compound & space group & method & result \\
\hline
C21H21NO & P1 & r2SCAN+rVV10 & N quadrupolar coupling magnitude 4.00 MHz; N NQR frequency ν_NQR (highest line) 3.06 MHz \\
K3Na3MgCl8 & R-3m & r2SCAN+rVV10 & Na quadrupolar coupling magnitude 0.985 MHz; Na NQR frequency ν_NQR (highest line) 0.498 MHz; main component Vzz of the EFG tensor at Mg 0.151 ×10²¹ V/m²; electric field gradient asymmetry η at the magnesium nucleus 0.00; Mg quadrupolar coupling magnitude 0.724 MHz; Mg NQR frequency ν_NQR (highest line) 0.217 MHz \\
C10H10CdCl2N2S2 & C2/c & r2SCAN+rVV10 & Cl quadrupolar coupling magnitude 18.9 MHz; Cl NQR frequency ν_NQR (highest line) 9.65 MHz \\
Ca3RuGa3Ge2 (calcium ruthenium gallium germanide) & P-62m & DFT-r2SCAN & Ru quadrupolar coupling magnitude 129 MHz; Ru NQR frequency ν_NQR (highest line) 38.8 MHz; main component Vzz of the EFG tensor at Ga -6.60 ×10²¹ V/m²; electric field gradient asymmetry η at the gallium nucleus 0.30; Ga quadrupolar coupling magnitude 27.3 MHz; Ga NQR frequency ν_NQR (highest line) 13.9 MHz \\
C5H9NO6S & P-1 & r2SCAN+rVV10 & S quadrupolar coupling magnitude 41.8 MHz; S NQR frequency ν_NQR (highest line) 22.4 MHz \\
BaNbF7 (barium niobium fluoride) & P21/m & DFT-r2SCAN & Nb quadrupolar coupling magnitude 26.4 MHz; Nb NQR frequency ν_NQR (highest line) 4.38 MHz \\
Pd-Zn-In compound PdZn11In & C2/m & DFT-r2SCAN & In quadrupolar coupling magnitude 115 MHz; In NQR frequency ν_NQR (highest line) 18.7 MHz \\
Hf2CoGe (hafnium cobalt germanide) & Amm2 & DFT-r2SCAN & Ge quadrupolar coupling magnitude 1.98 MHz; Ge NQR frequency ν_NQR (highest line) 0.328 MHz \\
Y-Zr-Ru-Bi compound Y3Zr3RuBi2 & P-62m & r2SCAN+rVV10 & Bi quadrupolar coupling magnitude 113 MHz; Bi NQR frequency ν_NQR (highest line) 18.8 MHz \\
V6MnRu & Amm2 & DFT-r2SCAN & Ru quadrupolar coupling magnitude 24.8 MHz; Ru NQR frequency ν_NQR (highest line) 7.38 MHz \\
CsH2Te & Cmcm & r2SCAN+rVV10 & H quadrupolar coupling magnitude 0.219 MHz; H NQR frequency ν_NQR (highest line) 0.167 MHz; main component Vzz of the EFG tensor at Te 65.6 ×10²¹ V/m²; electric field gradient asymmetry η at the tellurium nucleus 0.32 \\
Hf3Zr3AlSb2 (hafnium zirconium aluminum antimonide) & P-62m & DFT-r2SCAN & Zr quadrupolar coupling magnitude 8.15 MHz; Zr NQR frequency ν_NQR (highest line) 2.44 MHz; main component Vzz of the EFG tensor at Al -2.22 ×10²¹ V/m²; electric field gradient asymmetry η at the aluminum nucleus 0.00; Al quadrupolar coupling magnitude 7.86 MHz; Al NQR frequency ν_NQR (highest line) 2.36 MHz \\
Sr-Ca-Ir-Zn compound SrCaIrZn & R3m & r2SCAN+rVV10 & Ca quadrupolar coupling magnitude 0.248 MHz; Ca NQR frequency ν_NQR (highest line) 0.053 MHz; main component Vzz of the EFG tensor at Zn 9.15 ×10²¹ V/m²; electric field gradient asymmetry η at the zinc nucleus 0.00; Zn quadrupolar coupling magnitude 27.0 MHz; Zn NQR frequency ν_NQR (highest line) 8.10 MHz \\
CaMo2O4 (calcium molybdenum oxide) & Fd-3m & r2SCAN+U & Mo quadrupolar coupling magnitude 2.11 MHz; Mo NQR frequency ν_NQR (highest line) 0.623 MHz; main component Vzz of the EFG tensor at O -2.77 ×10²¹ V/m²; electric field gradient asymmetry η at the oxygen nucleus 0.07; O quadrupolar coupling magnitude 1.72 MHz; O NQR frequency ν_NQR (highest line) 0.515 MHz \\
BBiO12S3 & C2/c & DFT-r2SCAN & B quadrupolar coupling magnitude 0.403 MHz; B NQR frequency ν_NQR (highest line) 0.207 MHz \\
Sc-Mg-Ag compound ScMgAg & P-62m & DFT-r2SCAN & Mg quadrupolar coupling magnitude 1.76 MHz; Mg NQR frequency ν_NQR (highest line) 0.524 MHz \\
KNa2GaI4 (potassium sodium gallium iodide) & P2/m & r2SCAN+rVV10 & Ga quadrupolar coupling magnitude 1.25 MHz; Ga NQR frequency ν_NQR (highest line) 0.654 MHz \\
KAlW2O8 (potassium aluminum tungstate) & P-3m1 & DFT-r2SCAN & Al quadrupolar coupling magnitude 0.332 MHz; Al NQR frequency ν_NQR (highest line) 0.100 MHz; main component Vzz of the EFG tensor at W 5.25 ×10²¹ V/m²; electric field gradient asymmetry η at the tungsten nucleus 0.00 \\
TlPb2BrCl4 & C2/m & r2SCAN+rVV10 & Br quadrupolar coupling magnitude 122 MHz; Br NQR frequency ν_NQR (highest line) 62.0 MHz \\
Pd2Pt5Sb (palladium platinum antimonide) & Pbam & DFT-r2SCAN & Sb quadrupolar coupling magnitude 70.7 MHz; Sb NQR frequency ν_NQR (highest line) 19.8 MHz \\
Y-Fe-Al-Sn compound Y3FeAl3Sn2 & P-62m & DFT-r2SCAN & Al quadrupolar coupling magnitude 8.92 MHz; Al NQR frequency ν_NQR (highest line) 2.67 MHz; main component Vzz of the EFG tensor at Sn -12.2 ×10²¹ V/m²; electric field gradient asymmetry η at the tin nucleus 0.00 \\
Cu2ZnSi (copper zinc silicide) & R-3m & DFT-r2SCAN & Zn quadrupolar coupling magnitude 7.68 MHz; Zn NQR frequency ν_NQR (highest line) 2.30 MHz; main component Vzz of the EFG tensor at Si -3.37 ×10²¹ V/m²; electric field gradient asymmetry η at the silicon nucleus 0.00 \\
KCoTeO6 & P312 & r2SCAN+U & O quadrupolar coupling magnitude 6.51 MHz; O NQR frequency ν_NQR (highest line) 1.75 MHz \\
Ti-Ta-Pd compound TiTaPd2 & P4/mmm & DFT-r2SCAN & Ta quadrupolar coupling magnitude 126 MHz; Ta NQR frequency ν_NQR (highest line) 27.0 MHz; main component Vzz of the EFG tensor at Pd -2.00 ×10²¹ V/m²; electric field gradient asymmetry η at the palladium nucleus 0.00; Pd quadrupolar coupling magnitude 31.9 MHz; Pd NQR frequency ν_NQR (highest line) 9.58 MHz \\
V-Ru-Ga compound V2Ru3Ga & P4/mmm & DFT-r2SCAN & Ga quadrupolar coupling magnitude 12.4 MHz; Ga NQR frequency ν_NQR (highest line) 6.22 MHz \\
GeNiSe & Pca21 & DFT-r2SCAN & Ge quadrupolar coupling magnitude 48.7 MHz; Ge NQR frequency ν_NQR (highest line) 8.09 MHz; main component Vzz of the EFG tensor at Se 1.99 ×10²¹ V/m²; electric field gradient asymmetry η at the selenium nucleus 0.66 \\
La-Sc-Al compound La2ScAl & P21/m & DFT-r2SCAN & Al quadrupolar coupling magnitude 2.19 MHz; Al NQR frequency ν_NQR (highest line) 0.614 MHz \\
La-Ir-Al compound LaIrAl2 & Cmcm & DFT-r2SCAN & Al quadrupolar coupling magnitude 9.85 MHz; Al NQR frequency ν_NQR (highest line) 2.95 MHz \\
AgCdInSe3 (silver cadmium indium selenide) & Cm & r2SCAN+rVV10 & In quadrupolar coupling magnitude 119 MHz; In NQR frequency ν_NQR (highest line) 19.7 MHz \\
CrGeNO & Pmc21 & DFT-r2SCAN & Ge quadrupolar coupling magnitude 67.2 MHz; Ge NQR frequency ν_NQR (highest line) 11.2 MHz; main component Vzz of the EFG tensor at O -7.93 ×10²¹ V/m²; electric field gradient asymmetry η at the oxygen nucleus 1; O quadrupolar coupling magnitude 4.91 MHz; O NQR frequency ν_NQR (highest line) 1.30 MHz \\
Ti-Mn-Al compound Ti6MnAl2 & P-62m & DFT-r2SCAN & Al quadrupolar coupling magnitude 10.9 MHz; Al NQR frequency ν_NQR (highest line) 3.27 MHz \\
Sc2InN (scandium indium nitride) & R-3m & DFT-r2SCAN & In quadrupolar coupling magnitude 538 MHz; In NQR frequency ν_NQR (highest line) 89.6 MHz; main component Vzz of the EFG tensor at N 0.22 ×10²¹ V/m²; electric field gradient asymmetry η at the nitrogen nucleus 0.00; N quadrupolar coupling magnitude 0.110 MHz; N NQR frequency ν_NQR (highest line) 0.083 MHz \\